VZn3 (Fmmm) by MACE-MPA-0 (machine-learned potential) => volume of the unit cell (16 atoms) 226.3 Å³
Fe3Zn (Immm) by DFT (PBEsol) => volume of the unit cell (Z = 2) 92.60 Å³, volume per atom 11.57 Å³